First-principles data

HfZrRh2Pd2Ag2 in Pmmm, 2 + 2 superlattice; SOGGA; 589 nm reflectivity 59.87 %; n(589 nm) 5.794; extinction coefficient k at 589 nm 3.405; n(193 nm) 1.189; extinction coefficient k at 193 nm 2.019